Computed values

With PET-MAD-S 1.6 (machine-learned potential), we obtain for a rhombohedral Sb(0001) slab in R-3m, no. 166 (3.7 Å thick film) a surface energy of 0.16 J/m2. With r2SCAN meta-GGA, we obtain for an orthorhombic Hf4CS(201) slab in Pnma, no. 62 a surface energy of 1.67 J/m2. Calculations on a cubic Sr-Rh compound SrRh2(111) slab in Fd-3m, no. 227 (terminated at a different atomic plane) with DFT (PBE) yield a surface energy of 1.10 J/m2. Calculations on an orthorhombic Ba-Pd-In compound Ba2Pd2In(110) slab in Fdd2, no. 43 with r2SCAN meta-GGA yield a surface energy of 0.61 J/m2. With DFT (PBE), we obtain for a rhombohedral Ba-Cu-Ga compound BaCu2Ga(10-17) slab in R-3m, no. 166 a surface energy of 0.72 J/m2. Calculations on the (100) surface of YTaO4 in P21 (5.1 Å film) with r2SCAN meta-GGA yield a surface energy of 1.22 J/m2. With r2SCAN meta-GGA, we obtain for an orthorhombic iridium platinum germanide IrPtGe(212) slab in Pnma, no. 62 a surface energy of 1.82 J/m2. Calculations on a trigonal GeC5(11-20) slab in P3m1, no. 156 (8.3 Å thick film) with rev-vdW-DF2 (remark: doubtful: it includes the strain energy of another functional's geometry) yield a surface energy of 0.80 J/m2. Calculations on a tetragonal molybdenum nitride MoN2(101) slab in I-42d, no. 122 (terminated at a different atomic plane) with r2SCAN+rVV10 (remark: may be polar) yield a surface energy of 1.47 J/m2. With DFT (PBE), we obtain for a rhombohedral lanthanum thorium nitride LaThN2(10-17) slab in R-3m, no. 166 a surface energy of 1.01 J/m2. Calculations on a rhombohedral ScB6S4(10-11) slab in R-3, no. 148 with r2SCAN meta-GGA yield a surface energy of 0.70 J/m2. Calculations on a monoclinic TiGe2O6(001) slab in C2, no. 5 (5.9 Å thick film) with PBE+U (remark: doubtful: it includes the strain energy of another functional's geometry) yield a surface energy of 1.38 J/m2.